Calculated properties

A neutral antimony vacancy (site 3 of 3) in trigonal GaAl3AsSb3 in P3m1, No. 156 (calculated in a cell of 32 atoms) was studied in B1WC, where its net spin moment of the cell equals 1 μB and its largest spin moment on one atom equals 0.064 μB.
A neutral manganese vacancy in cubic MnPd7 in Fm-3m, No. 225 (calculated in a cell of 32 atoms) was studied in DFT-HSE06 (remark: not the ground state; doubtful), where its net spin moment of the cell equals 24.97 μB.
Within DFT-r2SCAN, a neutral sulfur vacancy in rhombohedral Mn3Sn2S2 in R-3m, No. 166 (calculated in a cell of 28 atoms) (remark: doubtful: the moment doesn't fit the electron count, so bands are partly filled on this k-mesh) is found to have a net spin moment of the cell of 27.38 μB and a largest spin moment on one atom of 2.854 μB.
Within SCAN+rVV10, an oxygen atom occupying a fluorine lattice site (site 4 of 6) in triclinic BaBi2F12 in P-1, No. 2 (1 out of 24) is found to have a net spin moment of the cell of 1 μB and a largest spin moment on one atom of 0.822 μB.
A neutral Hf interstitial in La2HfO5 in C2/c (48-atom cell) was studied in DFT-r2SCAN, where its net spin moment of the cell equals 2 μB.
A neutral gallium vacancy (next to 1 In, 2 Se and 1 Te) in a sheet of In2GaTeSe2 (calculated in a cell of 36 atoms) was studied in DFT-PBEsol (remark: doubtful), where its net spin moment of the cell equals 0.499 μB and its largest spin moment on one atom equals 0.071 μB.
Within DFT (LDA), a neutral Ga vacancy in InGaAl2N4 in I-42m (32-atom cell) is found to have a net spin moment of the cell of 3 μB and a largest spin moment on one atom of 0.703 μB.
Within DFT-HSE06, a manganese atom occupying a hafnium lattice site (13-fold site) in tetragonal Hf5Te4 in I4/m, No. 87 (1 out of 15) is found to have a net spin moment of the cell of 3.105 μB and a largest spin moment on one atom of 4.325 μB.